Calculated properties

We ran r²SCAN on Au$_2$Zn$_5$ (space group C2/c) and found that its volume of the conventional unit cell (28 atoms) is 453.9 Å³. When PbZrO$_2$Se (space group P4/mmm) is calculated with PBEsol, the cell volume is 92.58 Å³ and the number of formula units Z is 1. We ran r²SCAN on BeAlP$_2$ (space group I$\bar{4}$2d) and found that its volume of the conventional unit cell (Z = 4) is 283.5 Å³. When Fe$_2$VF$_6$ (space group P4$_2$/mnm) is calculated with r²SCAN+U, the unit cell volume is 222.3 Å³ and the number of formula units Z is 2. When Rh2Bi (space group Fm-3m) is calculated with MACE-MPA-0 (machine-learned potential), the unit cell volume (12 atoms) is 237.9 Å³. When CuTi2P3 (space group P-4m2) is calculated with HSE06, the unit-cell volume (6 atoms) is 85.72 Å³. We ran r²SCAN on K$_2$NaNbSe$_4$ (space group I$\bar{4}$2m) and found that its volume of the unit cell (16 atoms) is 476.9 Å³. We ran SCAN on InAl$_5$P$_6$ (space group R3) and found that its unit cell volume (hexagonal axes) is 763.3 Å³ and its number of atoms in the cell is 36.